DFT results

We ran revTPSS on BaHgS2 [Pmc21] and found that its formation energy is -1.25 eV atom⁻¹.

When KTlBr<sub>4</sub> [Pnna] is calculated with r2SCAN+rVV10, the formation energy is -1.07 eV atom⁻¹.

We ran r2SCAN on lead titanate [P2<sub>1</sub>/m] and found that its formation energy is -2.53 eV atom⁻¹. In experiments on PbTiO3 (tetragonal, P4mm), the formation enthalpy is -1145.2 kJ/mol (298 K).

We ran HSE06 on Zn<sub>4</sub>SSe<sub>3</sub> [Pmc2<sub>1</sub>] and found that its formation energy is -0.88 eV atom⁻¹.

When BaSrCdPBi [Cmc21] is calculated with r2SCAN+SOC (remark: doubtful: it includes the strain energy of another functional's geometry), the formation energy is -1.01 eV atom⁻¹.

When YbRhIn<sub>2</sub> [Cmcm] is calculated with r2SCAN, the formation energy is -0.67 eV atom⁻¹.

We ran rev-vdW-DF2 on NaBaBO<sub>3</sub> [C2/m] and found that its formation energy is -2.67 eV atom⁻¹.

When In<sub>4</sub>AlBP<sub>2</sub>Bi<sub>4</sub> [C222] (1/1 SL) is calculated with LDA, the formation energy is 0.19 eV atom⁻¹.